[r2SCAN] Ba2Cu2AlF12 (space group P-1): electron effective mass m_e* at 7° from a = 14 m0
[r2SCAN] γ-Ca2SiO4: electron effective mass along the b axis = 0.57 m0, electron effective mass along the a axis = 0.57 m0, electron effective mass along [001] = 0.68 m0
[r2SCAN] GeSe (space group Pmmn): electron effective mass along the b axis = 0.096 m0, electron effective mass along the a axis = 0.33 m0, electron effective mass along [001] = 0.44 m0
[r2SCAN] KNaGdTaO5 (space group P4/nmm): effective mass of conduction electrons within the a–b plane = 0.76 m0, electron effective mass along [001] = 1.6 m0